Formula & Symmetry & Theory & Remark & Result \\
\hline
orthorhombic SnVTi$_{2}$ & Ama2, #40 & PBEsol & - & cell volume (16 atoms) 263.1 Å³ \\
monoclinic Ga$_{3}$InNAs$_{3}$ & Pm, #6 & HSE06 & - & cell volume 165.4 Å³; number of formula units Z 1; volume per atom 20.68 Å³ \\
monoclinic Mo$_{2}$CrNa$_{3}$O$_{6}$ & C2/m, #12 & PBEsol & not the ground state & cell volume 244.3 Å³; number of atoms in the cell 24 \\
Ca4P & Pm-3m & r2SCAN+rVV10 & - & cell volume 181.1 Å³; number of atoms in the cell 5; volume per atom 36.23 Å³ \\
tetragonal RuCeSi & P4/nmm, #129 & r2SCAN & - & cell volume (Z = 2) 122.4 Å³ \\
tetragonal AlCuBe$_{2}$S$_{4}$ & I$\bar{4}$2m, #121 & PBEsol & - & cell volume 257.0 Å³; number of formula units Z 2 \\
orthorhombic Ni$_{2}$NbZr$_{2}$ & Immm, #71 & PET-OMat-S (machine-learned potential) & - & cell volume 174.5 Å³; number of atoms in the cell 10 \\
alumotantite (TaAlO$_{4}$) & - & PBEsol & - & cell volume (24 atoms) 241.0 Å³ \\
orthorhombic Ni$_{7}$PtCoPd$_{3}$ & Pmm2, #25 & PBEsol & - & cell volume 143.7 Å³; number of formula units Z 1 \\
A15 SnTa$_{3}$ & - & r2SCAN & - & cell volume (Z = 2) 148.2 Å³ \\
trigonal In$_{3}$Sr$_{9}$O$_{2}$ & P$\bar{3}$m1, #164 & r2SCAN & - & cell volume 442.4 Å³; number of atoms in the cell 14 \\
rhombohedral ZrLaN$_{2}$ & R$\bar{3}$m, #166 & r2SCAN & - & cell volume (hexagonal axes, Z = 3) 175.4 Å³; volume per atom 14.62 Å³ \\
W6PtCu & P4/mmm & PBEsol & - & cell volume (Z = 1) 120.3 Å³ \\
SbAsTe2S & P3m1 & r2SCAN+rVV10 & - & cell volume (5 atoms) 139.6 Å³ \\
monoclinic Bi$_{2}$LaO$_{3}$Cl$_{3}$ & P2$_{1}$/m, #11 & r2SCAN+D4 & - & cell volume (Z = 2) 341.8 Å³ \\
monoclinic Cu$_{5}$ThSb & P2$_{1}$/m, #11 & r2SCAN & - & cell volume (14 atoms) 232.5 Å³; volume per atom 16.61 Å³ \\
Ti3Ni2 & P4/mmm & r2SCAN+rVV10 & - & cell volume (Z = 2) 139.6 Å³ \\
AgV3O8 & P21/m & r2SCAN & - & cell volume 298.8 Å³; number of atoms in the cell 24 \\
rhombohedral YScAsSb & R3m, #160 & OFR2 & - & cell volume (hexagonal axes) 291.9 Å³; number of formula units Z 3 \\
tetragonal SnTiBa$_{2}$O$_{6}$ & P4/mmm, #123 & MACE-MPA-0 (machine-learned potential) & - & cell volume (10 atoms) 138.4 Å³; volume per atom 13.84 Å³ \\
hexagonal In$_{2}$Al$_{3}$ZnCa$_{3}$ & P$\bar{6}$2m, #189 & r2SCAN & - & cell volume 209.8 Å³; number of atoms in the cell 9; volume per atom 23.31 Å³ \\
orthorhombic W$_{2}$NbTa & Imm2, #44 & MACE-MPA-0 (machine-learned potential) & - & cell volume 136.3 Å³; number of formula units Z 2 \\
calcium-ferrite-type CaGa2O4 & Pnma & r2SCAN & - & cell volume 287.3 Å³; number of atoms in the cell 28 \\
monoclinic MoVSi$_{2}$Ge$_{2}$ & Cm, #8 & PBEsol & - & cell volume 164.7 Å³; number of atoms in the cell 12 \\